DFT results

Compound, Symmetry, Functional, Result
MgAg8Ga6 intermetallic, R-3, r²SCAN, average Bader volume of Mg 8.3 Å³; average Bader volume of Ag 20.2 Å³; average Bader volume of Ga 17.6 Å³
Cr2Cu3CaSb2O12, Pn-3, r²SCAN+U, average Bader volume of Ca 11.1 Å³; average Bader volume of Cu 9.7 Å³; average Bader volume of Cr 7.6 Å³; average Bader volume of Sb 8.6 Å³; average Bader volume of O 11.3 Å³
VSiTe, P4/nmm, r²SCAN+rVV10, average Bader volume of V 10.9 Å³; average Bader volume of Si 15.3 Å³; average Bader volume of Te 31.5 Å³
Sc12NbC7, R-3, r²SCAN, average Bader volume of Sc 13.4 Å³; average Bader volume of Nb 12.0 Å³; average Bader volume of C 17.8 Å³
calcium niobium molybdenum oxide Ca2NbMoO6, C2/m, r²SCAN+U, average Bader volume of Ca 12.0 Å³; average Bader volume of Nb 8.8 Å³; average Bader volume of Mo 12.0 Å³; average Bader volume of O 13.2 Å³
barium gold nitride Ba14Au6N3, P3m1, r²SCAN, average Bader volume of Ba 34.6 Å³; average Bader volume of Au 49.1 Å³; average Bader volume of N 23.0 Å³
Cs2HgIn2Br6, P-1, r²SCAN+rVV10, average Bader volume of Cs 38.6 Å³; average Bader volume of Hg 44.0 Å³; average Bader volume of In 24.0 Å³; average Bader volume of Br 39.4 Å³
NbV4Sn, F-43m, r²SCAN, average Bader volume of Nb 17.4 Å³; average Bader volume of V 13.2 Å³; average Bader volume of Sn 21.7 Å³
hafnium niobium carbide Hf4NbC5, I4/m, r²SCAN, average Bader volume of Hf 10.9 Å³; average Bader volume of Nb 11.3 Å³; average Bader volume of C 13.4 Å³
palladium tin selenide PdSnSe4, C2/m, r²SCAN+rVV10, average Bader volume of Pd 15.5 Å³; average Bader volume of Sn 16.6 Å³; average Bader volume of Se 27.0 Å³
rubidium titanium chloride Rb3TiCl6, C2/c, r²SCAN+U+rVV10, average Bader volume of Rb 27.5 Å³; average Bader volume of Ti 9.6 Å³; average Bader volume of Cl 32.2 Å³
copper manganese americium oxide CuMnAm2O6, P21/c, r²SCAN+U, average Bader volume of Cu 8.8 Å³; average Bader volume of Mn 6.7 Å³; average Bader volume of Am 16.4 Å³; average Bader volume of O 11.3 Å³
copper scandium sulfide CuScS2, Pnma, r²SCAN, average Bader volume of Cu 12.8 Å³; average Bader volume of Sc 10.2 Å³; average Bader volume of S 24.9 Å³
PbAg3Br2F6, C2/m, r²SCAN, average Bader volume of Ag 18.9 Å³; average Bader volume of Pb 13.5 Å³; average Bader volume of Br 30.2 Å³; average Bader volume of F 15.2 Å³
Ag3Zn7Ga2 intermetallic, P2/m, r²SCAN, average Bader volume of Ag 18.4 Å³; average Bader volume of Zn 14.5 Å³; average Bader volume of Ga 17.8 Å³
YPd6In5 intermetallic, Cmmm, r²SCAN, average Bader volume of Y 13.9 Å³; average Bader volume of Pd 19.5 Å³; average Bader volume of In 17.1 Å³